Calculated properties

1. SnPbSe2(100) slab [P4/nmm], 4.3-Å-thick slab: PBE0@PBE surface IP 5.5 eV
2. ordered MoSe1.25S0.75 [Cm], sheet, 1 monolayer: HSE06@PBE (remark: doubtful) surface IP 5.5 eV